Q: What does hybrid DFT (HSE06) give for Fe2HgS2 (I4/mmm)?
A: The computed direct gap E_g^dir is 1.54 eV and the computed fundamental gap including spin–orbit effects is 1.29 eV.

Task: estimate the r2SCAN+rVV10 result for BaGeSiS4 (P21/m) (T = 300 K).
Answer: cutoff frequency for 50% of the phonon heat transport 33 1/cm and cutoff frequency for 90% of the phonon heat transport 109 1/cm

Task: estimate the r2SCAN+U result for UBa2CsO5 (Immm).
Answer: magnitude of C_Q(Ba) 55.9 MHz and highest ν_NQR(Ba) 28.3 MHz

Task: estimate the DFT (r2SCAN) result for the (10-1) surface of VWP4 (Cm) (ending in P over P and V).
Answer: WF 5.11 eV

Q: What does DFT (r2SCAN) give for the (101) surface of Sr2ReO4 (P4/n)?
A: The surface energy is 0.78 J m-2.

Q: What does DFT (r2SCAN) give for quaternary Heusler CrFeCoGa (F-43m)?
A: The absorption cross section per unit volume of a small sphere in water from 400 to 700 nm is 13 μm²/μm³ and the absorption cross section per unit volume of a small sphere in water from 700 to 1350 nm is 3.0 μm²/μm³.

Task: estimate the HSE06 + spin-orbit coupling result for hole carriers in strontium titanate (P4mm).
Answer: Seebeck coefficient S at T = 600 K and doping concentration 1e+18 cm⁻³ 786 uV/K, Seebeck coefficient S at T = 600 K and doping concentration 1e+19 cm⁻³ 588 uV/K, Seebeck coefficient S at T = 600 K and doping concentration 1e+20 cm⁻³ 391 uV/K and Seebeck coefficient S at T = 600 K and doping concentration 1e+21 cm⁻³ 204 uV/K

Q: What does r2SCAN+D3(BJ) give for ordered NbReS3.5Te0.5 (Pm) (under uniaxial strain of +1.5% in the [010] direction, other dimensions fixed)?
A: The hole conductivity effective mass (directional harmonic mean) is 0.966 m0, the E_strain is 2.747 meV/atom and the uniaxial stress (+ tensile, − compressive) is 2.987 GPa.

Q: What does hybrid DFT (HSE06) give for Mn2HfSnO6 (R3)?
A: The magnitude of the largest Mn magnetic moment within atomic spheres is 4.19 μ_B.

Q: What does r2SCAN+U+rVV10 give for MnSrRbBr5 (C2/c)?
A: The formation energy is -1.83 eV atom⁻¹.

Task: estimate the DFT (r2SCAN) result for PtFe7N2 (Fm-3m).
Answer: plasma energy ħω_p 2.69 eV, root-mean-square Fermi velocity 2.77 ×10⁵ m/s, resistivity–mean free path product (ρλ) 24.5 ×10⁻¹⁶ Ω m² and current spin polarization 60 %

Q: What does r2SCAN+U give for Mn2SiP4O14 (C2/c) (T = 600 K)?
A: The a-axis lattice thermal conductivity of a single 100 nm grain is 1.5 W/m-K, the lattice thermal conductivity along the b axis within a single 100 nm grain is 1.3 W/m-K and the lattice thermal conductivity along the c axis within a single 100 nm grain is 1.8 W/m-K.

Q: What does DFT (r2SCAN) give for CuPtW (P-6m2)?
A: The formation energy is -0.05 eV atom⁻¹.

Task: estimate the r2SCAN+U result for Li2FeSiO4 (Pnma).
Answer: nearest-neighbour bond length d(Si–O) 1.63 Å, nearest-neighbour bond length d(Li–O) 1.93 Å and nearest-neighbour bond length d(Fe–O) 1.98 Å

Q: What does DFT (r2SCAN) give for Ti2Hf (P6/mmm) (same cell size and shape as HfZr2)?
A: The lowest Γ-point phonon frequency excluding acoustic modes (imaginary reported as negative) is 61.80 1/cm.

Q: What does DFT (r2SCAN) give for AlV4S8 (F-43m)?
A: The ρ is 3.54 g/cm3, the decomposition energy (negative if stable) is -7 meV/atom, the cohesive energy per atom is 4.74 eV atom⁻¹ and the D(E_F) is 0.22 per eV per atom.

Task: estimate the r2SCAN+rVV10 result for BiZn2K2As (P-6m2).
Answer: absorption cross section per unit volume of a small sphere in water from 400 to 700 nm 7.3 μm²/μm³ and absorption cross section per unit volume of a small sphere in water from 700 to 1350 nm 2.3 μm²/μm³

Task: estimate the DFT (r2SCAN) result for Ru2ZnO6 (P321).
Answer: ⟨q_Bader⟩(Zn) 1.45 e, ⟨q_Bader⟩(Ru) 2.12 e and ⟨q_Bader⟩(O) -0.95 e

Task: estimate the DFT (r2SCAN) result for InScY4 (P21/m).
Answer: V_zz(Sc) 2.21 ×10²¹ V/m², asymmetry parameter of the electric field gradient at Sc 0.30, magnitude of C_Q(Sc) 11.8 MHz, highest ν_NQR(Sc) 2.50 MHz, V_zz(In) 3.77 ×10²¹ V/m² and asymmetry parameter of the electric field gradient at In 0.44

Q: What does DFT (r2SCAN) give for the (10-14) surface of Fe3TiN4 (R-3m)?
A: The WF is 5.16 eV.

Experiment gives Li2O (Pnma) a bulk modulus of 188 GPa (anti-cottunite).
Q: What does DFT (r2SCAN) give for Li2O (Pnma)?
A: The linear pressure coefficient of E_g is 127 meV/GPa, the computed volumetric deformation potential of the energy gap is -10.1 eV, the computed volume deformation potential of the minimum direct band gap is -10.1 eV and the bulk modulus −V(∂P/∂V) is 79.9 GPa.

Q: What does the study of a defect (r2SCAN+rVV10, along one configuration coordinate) give for Pd substituting for Si in Ag2SiSe3 (Cmc21)?
A: The full width at half-maximum (FWHM) of the defect-related PL band at 300 K is 0.29 eV and the HR factor of the defect is 22.2.

Task: estimate the r2SCAN+rVV10 result for Ga2CaTe4 (Cccm) (T = 600 K).
Answer: cubic anharmonic force as a percentage of the harmonic force at classical thermal displacements 27, 4ph percentage of the scattering rate of heat-carrying modes 14 and tunnelling contribution as a percentage of thermal conductivity 16

Q: What does DFT (r2SCAN) give for ordered PdIn0.5Al0.5 (P4/mmm)?
A: The width of the photon-energy range with indefinite permittivity is 0.00 eV, the chroma C* is 4, the lightness L* is 72, the a* value is 3, the color coordinate b* is -2 and the smallest principal value of ħω_p is 6.86 eV.

Task: estimate the PET-OMat-S (machine-learned potential) result for InGa7 (I4/mmm) (remark: doubtful: it relaxed to a cell whose proportions differ from the given one's by over 8%).
Answer: c44 3.54 GPa, Γ-point frequency of the computational cell's topmost phonon branch 171.2 1/cm, enthalpy of mixing ΔH_mix with respect to pure I4/mmm indium and I4/mmm gallium 24.71 meV/atom, Poisson's ratio (Voigt–Reuss–Hill average) 0.381, aggregate compressional wave velocity V_P 3.165 km/s and transverse acoustic velocity v_T in polycrystalline form 1.388 km/s

Task: estimate the DFT (r2SCAN) result for Sn3CuCe5 (P63/mcm).
Answer: net magnetization 0.31 T and DOS spin polarization at E_F 92 %

Q: What does r2SCAN+rVV10 give for Ni3Nb2P4 (P-62m)?
A: The formation energy is -0.62 eV atom⁻¹.

Task: estimate the DFT (r2SCAN) result for BaRhAl2 (Cmcm).
Answer: V_zz(Ba) -14.3 ×10²¹ V/m², asymmetry parameter of the electric field gradient at Ba 0.72, magnitude of C_Q(Ba) 81.5 MHz, highest ν_NQR(Ba) 44.1 MHz, V_zz(Rh) 8.98 ×10²¹ V/m² and asymmetry parameter of the electric field gradient at Rh 0.06

Q: What does r2SCAN+rVV10 shifted to the HSE06 gap give for CuRb2Cs3Sb2 (R-3m)?
A: The RI at 589 nm (polarization ⊥ c) is 3.09 and the refractive index n in the crystallographic c direction at λ = 589 nm is 4.14.

Q: What does DFT (r2SCAN) give for Sn4Rh2Y (Pnma)?
A: The tin 5p occupation number per atom is 2.6 and the occupied Sn 5p band centre relative to E_F is -3.63 eV.

Task: estimate the DFT (r2SCAN) result for silver chromium disulfide (R3m).
Answer: m_e* in the ab plane 0.62 m0 and electron effective mass along the c axis 0.98 m0

Q: What does rVV10 give for an ultrathin sheet of chromium selenide bromide (Pmmn) (number of layers: 2)?
A: The cleavage energy E_cl is 0.33 J m-2.